DFT results

Crystal, Space group, System, Theory, Result, lab value
TaScMg2O6, "R3, no. 146", -, DFT-r2SCAN, constant-volume heat capacity at 50 K 15 J/(mol K); constant-volume heat capacity at 100 K 59 J/(mol K); constant-volume heat capacity at 200 K 142 J/(mol K); constant-volume heat capacity at 298 K 186 J/(mol K); constant-volume heat capacity at 600 K 230 J/(mol K); constant-volume heat capacity at 1000 K 242 J/(mol K), -
AuAgCa4N2, "Amm2, no. 38", -, DFT-r2SCAN, E_hull 0.0 meV per atom; atomisation energy per atom 3.85 eV/atom; electronic density of states at the Fermi level N(EF) 0.05 per eV per atom; unenhanced Sommerfeld coefficient γ 0.88 mJ/(mol K²); volumetric mass density 5.15 g/cm^3; energy of formation including the spin-orbit interaction -0.814 eV/atom, -
PdAg, P-6m2, -, PET-OMAD-S (machine-learned potential), S at 298.15 K 75.44 J/(mol K), -
Ga2Rh3Hf, "P-3m1, no. 164", -, DFT-r2SCAN, E_hull 33 meV per atom; atomisation energy per atom 5.59 eV/atom; electronic density of states at the Fermi level N(EF) 0.73 per eV per atom; unenhanced Sommerfeld coefficient γ 10.32 mJ/(mol K²); volumetric mass density 11.77 g/cm^3; energy of formation including the spin-orbit interaction -0.863 eV/atom, -
ScInO3, P63cm, -, "a learned potential, harmonic, at constant volume, without any electrons' part, on a structure that the potential relaxed and DFT didn't", "constant-volume heat capacity CV at 298 K (MLIP, harmonic approximation) 96.0 J/(mol K)", -
Al3Ti4, "P6/mmm, no. 191", shear strain of +4.5% between the [1-100] and [0001] directions, PBEsol+DMFT, linear specific heat coefficient γ 11.151 mJ/(mol K²), -
Ga5ZnY, "P4/mmm, no. 123", -, DFT-r2SCAN, E_hull 106 meV per atom; atomisation energy per atom 3.08 eV/atom; electronic density of states at the Fermi level N(EF) 0.30 per eV per atom; unenhanced Sommerfeld coefficient γ 4.90 mJ/(mol K²); volumetric mass density 6.32 g/cm^3, -
Ge3AsP2, C2/m, -, r2SCAN+rVV10, entropy of lattice vibrations at 50 K 18.0 J/(mol K); entropy of lattice vibrations at 100 K 54.6 J/(mol K); entropy of lattice vibrations at 200 K 122.4 J/(mol K); entropy of lattice vibrations at 298 K 172.8 J/(mol K); entropy of lattice vibrations at 600 K 271.8 J/(mol K); entropy of lattice vibrations at 1000 K 346.8 J/(mol K), -
Cr3Si-type PtNb3, -, -, DFT-r2SCAN, E_hull 0.0 meV per atom; atomisation energy per atom 6.70 eV/atom; electronic density of states at the Fermi level N(EF) 1.36 per eV per atom; unenhanced Sommerfeld coefficient γ 12.80 mJ/(mol K²); volumetric mass density 11.38 g/cm^3; energy of formation including the spin-orbit interaction -0.467 eV/atom, density 11.5 g/cm³
Sn3Pd4LaBa2, "P-4m2, no. 115", -, DFT-r2SCAN, E_hull 58 meV per atom; atomisation energy per atom 4.22 eV/atom; electronic density of states at the Fermi level N(EF) 0.54 per eV per atom; unenhanced Sommerfeld coefficient γ 12.8 mJ/(mol K²); volumetric mass density 7.68 g/cm^3; energy of formation including the spin-orbit interaction -0.797 eV/atom, -
Ni2Ir2GeSi, "P4mm, no. 99", -, PBEsol+DMFT, linear specific heat coefficient γ 16.356 mJ/(mol K²), -
Ni13Ce3B2, "P6/mmm, no. 191", -, DFT-r2SCAN, E_hull 10 meV per atom; atomisation energy per atom 5.09 eV/atom; electronic density of states at the Fermi level N(EF) 0.89 per eV per atom; unenhanced Sommerfeld coefficient γ 37.6 mJ/(mol K²); volumetric mass density 8.75 g/cm^3, -
AuFeY2, "P4/mmm, no. 123", -, DFT-r2SCAN, E_hull 195 meV per atom; atomisation energy per atom 4.42 eV/atom; electronic density of states at the Fermi level N(EF) 0.80 per eV per atom; unenhanced Sommerfeld coefficient γ 7.60 mJ/(mol K²); volumetric mass density 8.10 g/cm^3; energy of formation including the spin-orbit interaction -0.351 eV/atom, -
NiSn, -, -, DFT-r2SCAN, excess volume relative to the pure elements -10.73 %; formation energy -52.64 kJ/mol; energy relative to the lowest-energy decomposition products -3.68 kJ/mol; E 144.200 GPa; bulk modulus B 125.3 GPa; shear modulus G 55.1 GPa, -
V2AgTlO6, "C2/c, no. 15", -, DFT-r2SCAN, constant-volume heat capacity at 50 K 68 J/(mol K); constant-volume heat capacity at 100 K 115 J/(mol K); constant-volume heat capacity at 200 K 166 J/(mol K); constant-volume heat capacity at 298 K 194 J/(mol K); constant-volume heat capacity at 600 K 229 J/(mol K); constant-volume heat capacity at 1000 K 241 J/(mol K), -
TaMoB2, Amm2, -, PBEsol+DMFT, linear specific heat coefficient γ 3.932 mJ/(mol K²), -
ScCs2Te3O12, "R-3m, no. 166", -, DFT-r2SCAN, E_hull 0.0 meV per atom; atomisation energy per atom 4.20 eV/atom; electronic density of states at the Fermi level N(EF) 0.32 per eV per atom; unenhanced Sommerfeld coefficient γ 13.5 mJ/(mol K²); volumetric mass density 5.30 g/cm^3; energy of formation including the spin-orbit interaction -1.613 eV/atom, -
MgPd5Au2, I4/mmm, -, DFT-r2SCAN, E_hull 0.0 meV per atom; atomisation energy per atom 3.95 eV/atom; electronic density of states at the Fermi level N(EF) 0.55 per eV per atom; unenhanced Sommerfeld coefficient γ 10.40 mJ/(mol K²); volumetric mass density 12.62 g/cm^3; energy of formation including the spin-orbit interaction -0.326 eV/atom, -
Ta6V3Fe3C2, Imm2, -, DFT-r2SCAN, E_hull 62 meV per atom; atomisation energy per atom 6.82 eV/atom; electronic density of states at the Fermi level N(EF) 0.57 per eV per atom; unenhanced Sommerfeld coefficient γ 18.8 mJ/(mol K²); volumetric mass density 12.35 g/cm^3; energy of formation including the spin-orbit interaction -0.323 eV/atom, -
CoFe3Ir4Zr4, "P2/m, no. 10", -, PBEsol+DMFT, linear specific heat coefficient γ 106.08 mJ/(mol K²), -
Al3MgSr2, "R-3m, no. 166", -, DFT-r2SCAN, E_hull 29 meV per atom; atomisation energy per atom 2.90 eV/atom; electronic density of states at the Fermi level N(EF) 0.52 per eV per atom; unenhanced Sommerfeld coefficient γ 7.44 mJ/(mol K²); volumetric mass density 3.09 g/cm^3, -
Bi2La3Te, "P-3m1, no. 164", -, r2SCAN+rVV10, E_hull 7 meV per atom; atomisation energy per atom 4.88 eV/atom; electronic density of states at the Fermi level N(EF) 0.36 per eV per atom; unenhanced Sommerfeld coefficient γ 5.04 mJ/(mol K²); volumetric mass density 7.50 g/cm^3; energy of formation including the spin-orbit interaction -1.491 eV/atom, -
CoCr3, "Pm-3n, no. 223", uniaxial strain ε = +1.6% along [001], PBEsol+DMFT, linear specific heat coefficient γ 27.168 mJ/(mol K²), -
Sn2Al2GaRhSc3, -, "film with its surfaces parallel to the (010) planes, approximately 12 Å in thickness, {10-10}-oriented in the parent hexagonal frame, magnesium in place of the outermost scandium", PBEsol+DMFT, linear specific heat coefficient γ 7.263 mJ/(mol K²), -